{"formula": "Ti4Cu2Al3Pt", "sg": "Amm2", "xc": "GGA-PBEsol", "unit cell volume (Z = 2) [Å³]": 291.3, "volume per atom [Å³]": 14.57}
{"formula": "scandium aluminum germanide (Sc4Al3Ge)", "sg": "Pmm2", "xc": "GGA-PBEsol", "unit cell volume (Z = 1) [Å³]": 158.8}
{"formula": "gold gallium selenide (AuGaSe2)", "sg": "P4_2/m", "xc": "GGA-PBEsol", "unit cell volume [Å³]": 233.3, "number of formula units Z": 2}
{"formula": "LiSn(CN2)N", "sg": "R3m", "xc": "r²SCAN", "unit cell volume (hexagonal axes, Z = 3) [Å³]": 208.8}
{"formula": "niobium molybdenum oxide (NbMoO2)", "sg": "Pm", "xc": "r²SCAN", "unit cell volume (Z = 9) [Å³]": 458.6, "volume per atom [Å³]": 12.74}
{"formula": "Nb2MoRu", "sg": "P4/mmm", "xc": "PET-OMat-S (machine-learned potential)", "unit cell volume (Z = 1) [Å³]": 66.09}
{"formula": "barium strontium hafnium sulfide (BaSrHf2S6)", "sg": "P-6m2", "xc": "GGA-PBEsol", "unit cell volume [Å³]": 236.9, "number of formula units Z": 1}
{"formula": "ZrRuSi", "sg": "Pnma", "xc": "GGA-PBEsol", "unit cell volume (12 atoms) [Å³]": 189.7, "volume per atom [Å³]": 15.81}
{"formula": "Ag8Sn", "sg": "I4/mmm", "xc": "GGA-PBEsol", "unit cell volume [Å³]": 311.4, "number of formula units Z": 2}
{"formula": "intermetallic Mn3Co4Zn", "sg": "R-3m", "xc": "HSE", "remark": "doubtful", "unit cell volume (hexagonal axes, Z = 3) [Å³]": 331.5}
{"formula": "niobium aluminum carbide (NbAlC)", "sg": "P4/nmm", "xc": "TM", "unit cell volume [Å³]": 77.67, "number of formula units Z": 2}
{"formula": "WMoP2Cl2", "sg": "P-6m2", "xc": "PBE+D3(BJ)", "unit cell volume [Å³]": 100.7, "number of atoms in the cell": 6, "volume per atom [Å³]": 16.78}
{"formula": "LaAu5", "sg": "P6/mmm", "xc": "HSE", "unit cell volume (Z = 1) [Å³]": 127.1, "volume per atom [Å³]": 21.19}
{"formula": "GeSiO4", "sg": "P321", "xc": "PET-MAD-S 1.6+D3(BJ) (machine-learned potential)", "unit cell volume [Å³]": 195.8, "number of atoms in the cell": 12}
{"formula": "intermetallic CoPt2Ni5", "sg": "I4/mmm", "xc": "GGA-PBEsol", "unit cell volume [Å³]": 187.3, "number of atoms in the cell": 16, "volume per atom [Å³]": 11.71}
{"formula": "cryolite-type Na3YF6", "xc": "PET-MAD-S 1.6 (machine-learned potential)", "unit cell volume [Å³]": 280.8, "number of formula units Z": 2}
{"formula": "double perovskite Ba2ScNbO6", "xc": "PET-MAD-S 1.6 (machine-learned potential)", "unit cell volume [Å³]": 559.2, "number of atoms in the cell": 40}
{"formula": "intermetallic SrPt2Bi2", "sg": "P4/nmm", "xc": "r2SCAN+rVV10", "unit cell volume (10 atoms) [Å³]": 253.0, "volume per atom [Å³]": 25.30}
{"formula": "hcp Co", "sg": "P6_3/mmc", "xc": "EAM (force field)", "unit cell volume (2 atoms) [Å³]": 22.29}
{"formula": "intermetallic Ir3Rh3Al2", "sg": "Pmmm", "xc": "PET-OMAD-S (machine-learned potential)", "unit cell volume (Z = 1) [Å³]": 109.4, "volume per atom [Å³]": 13.68}
{"formula": "LiAgH2F4", "sg": "P2/m", "xc": "GGA-PBEsol", "unit cell volume [Å³]": 83.86, "number of formula units Z": 1, "volume per atom [Å³]": 10.48}
{"formula": "La2H5", "sg": "I41/amd", "xc": "PET-OMat-S (machine-learned potential)", "unit cell volume (28 atoms) [Å³]": 352.4, "volume per atom [Å³]": 12.59}
{"formula": "TeAsI", "sg": "C2/m", "xc": "rev-vdW-DF2", "unit cell volume [Å³]": 380.4, "number of atoms in the cell": 12}
{"formula": "lanthanum palladium zirconium sulfide (La2PdZrS5)", "sg": "Cmc2_1", "xc": "r²SCAN", "unit cell volume [Å³]": 777.6, "number of atoms in the cell": 36, "volume per atom [Å³]": 21.60}
{"formula": "K4Nb2S11", "sg": "Pca21", "xc": "optB86b-vdW", "unit cell volume (Z = 4) [Å³]": 1731, "volume per atom [Å³]": 25.45}
{"formula": "Cs2Se2Cl", "sg": "C2/m", "xc": "r2SCAN+rVV10", "unit cell volume [Å³]": 790.4, "number of formula units Z": 4}
{"formula": "yttrium indium nitride (YIn4N5)", "sg": "C2/m", "xc": "MACE-MPA-0 (machine-learned potential)", "unit cell volume [Å³]": 268.0, "number of formula units Z": 2}
{"formula": "indium vanadium telluride (In2VTe4)", "sg": "P-3m1", "xc": "r2SCAN+rVV10", "unit cell volume (Z = 1) [Å³]": 230.7}
{"formula": "intermetallic TiWCo3Pt3", "sg": "P-4m2", "xc": "EAM (force field)", "unit cell volume (Z = 1) [Å³]": 112.6}
{"formula": "TlSrFeCl5", "sg": "C2/c", "xc": "r2SCAN+U+rVV10", "unit cell volume (32 atoms) [Å³]": 983.4}
{"formula": "hafnium vanadium nitride (Hf3V3N)", "sg": "Fd-3m", "xc": "r²SCAN", "unit cell volume [Å³]": 1746, "number of formula units Z": 16, "volume per atom [Å³]": 15.59}
{"formula": "lutetium indium selenide (LuInSe2)", "sg": "R3m", "xc": "GGA-PBEsol", "unit cell volume (hexagonal axes, 12 atoms) [Å³]": 316.0, "volume per atom [Å³]": 26.33}